First-principles data

## Pt2TiO6 (space group No. 136)
r2SCAN+U, quasi-harmonic to first order results
average linear thermal expansion coefficient at 300 K (r2SCAN+U): 3.3 ×10⁻⁶ K⁻¹
mean linear thermal expansion coefficient from 300 to 1000 K calculated with r2SCAN+U: 4.7 ×10⁻⁶ K⁻¹
r2SCAN+U Grüneisen parameter γ at 300 K: 0.88
isochoric thermal pressure coefficient γ_V at 300 K from r2SCAN with a Hubbard U correction: 2.42 MPa/K